1. C9H14AgN3O5 (P-1): r2SCAN+rVV10 elastic tensor component C$_{44}$ 6.1 GPa, elastic tensor component C$_{55}$ 4.1 GPa, elastic tensor component C$_{66}$ 4.9 GPa, elastic tensor component C$_{14}$ -3.5 GPa, elastic tensor component C$_{15}$ -0.5 GPa, elastic tensor component C$_{16}$ 0.6 GPa
2. ZrTi$_2$SnS$_8$ (C2/m, no. 12), +3% shear, axes [010] and [001]: DFT (r2SCAN) average nearest-neighbor distance 2.464 angstrom, smallest first-neighbour distance of sulfur 2.440 angstrom, distance from sulfur to the furthest atom in its first coordination sphere 2.584 angstrom
3. Nb$_3$W$_2$Mo$_2$ (P$\bar{1}$, no. 2): DFT (r2SCAN) Im ε$_{inter}$ at ħω = 0.5 eV 71, Im ε$_{inter}$ at ħω = 0.75 eV 43, Im ε$_{inter}$ at ħω = 1 eV 34, Im ε$_{inter}$ at ħω = 1.25 eV 32, Im ε$_{inter}$ at ħω = 1.5 eV 30, Im ε$_{inter}$ at ħω = 2 eV 24
4. ZnVO(SeO$_3$)$_2$ (P2$_1$/c, no. 14): hybrid DFT (HSE06) largest magnitude of the magnetisation integrated over one V-centred atomic sphere 0.71 μB, largest magnitude of the magnetisation integrated over one O-centred atomic sphere 0.10 μB
5. SrLa2Co3O9 (C2/c): hybrid DFT (HSE06) largest magnitude of the magnetisation integrated over one Co-centred atomic sphere 2.96 μB, largest magnitude of the magnetisation integrated over one O-centred atomic sphere 0.18 μB
6. NaSr$_3$NbO$_6$ (R$\bar{3}$c, no. 167), evaluated at temperature T = 600 K: DFT (r2SCAN) phonon thermal conductivity 2.1 W/(m·K), phonon thermal conductivity of the isotopically pure crystal 2.1 W/(m·K), lattice thermal conductivity including grain-boundary scattering (100 nm grains) 1.8 W/(m·K), lattice thermal diffusivity α$_L$ 0.79 mm²/s, C$_V$ per unit volume 2.71 MJ/(m³ K), specific-heat-weighted anharmonic phonon linewidth in percent of frequency 6.0
7. TaNiB (Cmcm), (110) surface, ending in Ta over Ni: DFT (r2SCAN) specific surface energy 3.9 J/m2
8. HfGaGe (Cmcm, no. 63): DFT (r2SCAN) absolute value of eQV_zz/h at the gallium nucleus 12.5 MHz, highest ν$_{NQR}$(Ga) 6.39 MHz, principal component of the electric field gradient at the germanium site 16.4 ×10²¹ V/m², EFG asymmetry (Ge) 0.30, absolute value of eQV_zz/h at the germanium nucleus 77.6 MHz, highest ν$_{NQR}$(Ge) 12.8 MHz